First-principles data

Compound & Space group & Method & Quasi-particle gap from single-shot GW [eV] \\
\hline
Tl$_{3}$SbTeS$_{2}$ & Cm & G0W0 from r²SCAN & 1.37 \\